## La6BiSb5 [C2/m, no. 12]
r2SCAN+rVV10 results
rigidity modulus: 32.8 GPa
elastic modulus: 82.5 GPa
Poisson ratio: 0.26
D_calc: 6.51 g cm⁻³
hydrostatic bulk modulus: 56.5 GPa
universal anisotropy: 1.5